Calculated properties

We ran r²SCAN + spin-orbit coupling on InYBa₂S₅ (space group Cmc2₁) and found that its spin-splitting energy ΔE (VB) is 0.00 meV and its spin splitting of the conduction band is 0.00 meV.